First-principles data

Calculations on tetragonal PtLiAs (space group P4/nmm) with r²SCAN yield a density ρ of 9.31 g/cm³, a cohesive energy per atom of 3.90 eV per atom and a DOS at EF of 0.52 per eV per atom.
With r²SCAN, we obtain for hexagonal SnHf2B3 (space group P-6m2) a density ρ of 10.70 g/cm³, a ΔE vs. competing phases of 40 meV atom⁻¹, a cohesive energy per atom of 6.59 eV per atom and a DOS at EF of 0.11 per eV per atom.
Calculations on BaMg2Pb2 (space group P4/nmm) with r2SCAN+rVV10 yield a density ρ of 6.64 g/cm³, a ΔE vs. competing phases of -43 meV atom⁻¹, a cohesive energy per atom of 2.92 eV per atom and a DOS at EF of 0.236 per eV per atom. In the lab, it shows a density of 6.5 g/cm³ (CaBe2Ge2 type, measured density).
Calculations on tetragonal CuPdTbP2 (space group I-4m2) with r²SCAN yield a density ρ of 8.19 g/cm³, a ΔE vs. competing phases of 87 meV atom⁻¹ and a DOS at EF of 0.52 per eV per atom.
With r²SCAN, we obtain for α-tin monosulfide a density ρ of 4.90 g/cm³, a ΔE vs. competing phases of -82 meV atom⁻¹ and a cohesive energy per atom of 3.57 eV per atom. Experimentally, SnS (Pnma) has a density of 5.22 g/cm³ (orthorhombic, 298 K) and a cohesive energy of 682 kJ/mol (heats of formation).
Calculations on CuNi(BO3)F (space group Pna21) with r2SCAN+U yield a density ρ of 4.99 g/cm³.
Calculations on B3 zinc oxide ([110] axis strained uniaxially by +1.2%) with PBEsol yield a density ρ of 5.720 g/cm³, an average distance from each atom to its closest neighbor of 1.972 Å, a minimum first-shell coordination distance d_min of Zn of 1.972 Å, a longest Zn bond length in the first coordination shell of 1.973 Å and a mean transverse normal strain of -0.460 %. In experiments on unstrained ZnO (zincite, P63mc), the density is 5.66 g/cm³ (293 K).
Calculations on monoclinic ULaRb2Se4 (space group P2/m) with PBE yield a density ρ of 5.36 g/cm³, a ΔE vs. competing phases of 18 meV atom⁻¹, a cohesive energy per atom of 4.32 eV per atom and a DOS at EF of 0.43 per eV per atom.
Calculations on tetragonal Ru4TaTi2Si (space group P4/mmm) with r²SCAN yield a density ρ of 10.39 g/cm³, a cohesive energy per atom of 6.65 eV per atom and a DOS at EF of 0.45 per eV per atom.
Calculations on tetragonal PbCu2Zr2 (space group P4/mbm) with r²SCAN yield a density ρ of 9.25 g/cm³, a ΔE vs. competing phases of 59 meV atom⁻¹, a cohesive energy per atom of 4.63 eV per atom and a DOS at EF of 0.46 per eV per atom.
Calculations on Cs2Se (space group I4/mmm) with rev-vdW-DF2 yield a density ρ of 3.88 g/cm³ and a ΔE vs. competing phases of 95 meV atom⁻¹. As measured, Cs2Se (phase not stated) has a density of 4.39 g/cm³ (pycnometric).
With r²SCAN, we obtain for orthorhombic NiFeSi (space group Pnma) a density ρ of 6.93 g/cm³, a ΔE vs. competing phases of 24 meV atom⁻¹, a cohesive energy per atom of 5.02 eV per atom and a DOS at EF of 0.33 per eV per atom.
Calculations on trigonal Y2PBr2 (space group P-3m1) with vdW-DF3-opt2 yield a density ρ of 4.59 g/cm³, a ΔE vs. competing phases of -74 meV atom⁻¹ and a DOS at EF of 0.26 per eV per atom.
Calculations on ZnMoO4 (space group P3121) with r2SCAN+D4 yield a density ρ of 3.60 g/cm³ and a ΔE vs. competing phases of 64 meV atom⁻¹. In the lab, ZnMoO4 (P-1) shows a density of 4.34 g/cm³.
With PBE, we obtain for LaMgCu (space group P-62m) a density ρ of 5.22 g/cm³, a ΔE vs. competing phases of -5 meV atom⁻¹, a cohesive energy per atom of 3.27 eV per atom and a DOS at EF of 1.00 per eV per atom.
Calculations on triclinic Y2AsO4N3 (space group P-1) with r2SCAN+rVV10 yield a density ρ of 4.19 g/cm³, a ΔE vs. competing phases of 241 meV atom⁻¹ and a cohesive energy per atom of 5.74 eV per atom.
With r2SCAN+rVV10, we obtain for Pb2I3Br (space group P21/m) a density ρ of 6.72 g/cm³, a ΔE vs. competing phases of 29 meV atom⁻¹ and a cohesive energy per atom of 2.79 eV per atom.
With PBE, we obtain for rhombohedral ZnCN2 (zinc cyanamide) (space group R-3m) a density ρ of 3.98 g/cm³, a ΔE vs. competing phases of 94 meV atom⁻¹ and a cohesive energy per atom of 4.84 eV per atom.
Calculations on cubic Pd2ScGe (space group Fm-3m) with r²SCAN yield a density ρ of 8.58 g/cm³, a ΔE vs. competing phases of 92 meV atom⁻¹, a cohesive energy per atom of 4.81 eV per atom and a DOS at EF of 0.43 per eV per atom.
Calculations on orthorhombic MoVGaO7 (space group Ama2) with PBE yield a density ρ of 2.99 g/cm³, a ΔE vs. competing phases of 28 meV atom⁻¹ and a cohesive energy per atom of 5.66 eV per atom.
Calculations on rhombohedral ordered NaCaI1.5Br1.5 (space group R3) with BEEF-vdW yield a density ρ of 3.37 g/cm³.
Calculations on monoclinic ordered FeAs0.5P0.5 (space group P21/m) with r²SCAN yield a density ρ of 7.15 g/cm³, a ΔE vs. competing phases of 31 meV atom⁻¹, a cohesive energy per atom of 4.15 eV per atom and a DOS at EF of 0.10 per eV per atom.
Calculations on inverse perovskite lithium barium fluoride with r2SCAN+rVV10 yield a density ρ of 5.38 g/cm³, a ΔE vs. competing phases of -38 meV atom⁻¹ and a cohesive energy per atom of 5.15 eV per atom. Experimentally, it has a density of 5.237 g/cm³ (single crystal, 293 K, X-ray density).
With r2SCAN+rVV10, we obtain for cubic MgBa2Cl6 (space group Fm-3m) a density ρ of 3.79 g/cm³, a ΔE vs. competing phases of 51 meV atom⁻¹ and a cohesive energy per atom of 4.28 eV per atom.
Calculations on monoclinic KSbS2 (space group Cc) with r2SCAN+rVV10 yield a density ρ of 3.36 g/cm³, a ΔE vs. competing phases of 28 meV atom⁻¹ and a cohesive energy per atom of 3.31 eV per atom. Measurements on KSbS2 (C2/c) find a density of 3.19 g/cm³ (direct density measurement).
Calculations on hexagonal PtLi (space group P63/mmc) with r²SCAN yield a density ρ of 12.31 g/cm³ and a ΔE vs. competing phases of 6 meV atom⁻¹.
Calculations on trigonal ScMgTe2 (space group P-3m1) with r²SCAN yield a density ρ of 5.18 g/cm³, a cohesive energy per atom of 3.71 eV per atom and a DOS at EF of 0.54 per eV per atom.
Calculations on MgIn2S4 (space group I-4) with r²SCAN yield a density ρ of 3.55 g/cm³, a ΔE vs. competing phases of 40 meV atom⁻¹ and a cohesive energy per atom of 3.62 eV per atom. As measured, MgIn2S4 (spinel, Fd-3m) has a density of 4.132 g/cm³ (X-ray density).
With r²SCAN, we obtain for LuPt2In (space group Fm-3m) a density ρ of 15.18 g/cm³, a ΔE vs. competing phases of 40 meV atom⁻¹, a cohesive energy per atom of 5.54 eV per atom and a DOS at EF of 0.40 per eV per atom.
Calculations on cubic Ba4NaB3N6 (space group Im-3m) with r²SCAN yield a density ρ of 4.62 g/cm³, a ΔE vs. competing phases of -39 meV atom⁻¹ and a cohesive energy per atom of 5.22 eV per atom. When it is measured, the density is 4.61 g/cm³ (cubic, calculated from X-ray cell).
Calculations on cubic Rh2MnV (space group Fm-3m) with r²SCAN yield a density ρ of 9.34 g/cm³, a ΔE vs. competing phases of 6 meV atom⁻¹, a cohesive energy per atom of 5.12 eV per atom and a DOS at EF of 0.71 per eV per atom.
With r2SCAN+U, we obtain for hexagonal Mo2MnO7 (space group P63/m) a density ρ of 3.04 g/cm³ and a ΔE vs. competing phases of 29 meV atom⁻¹.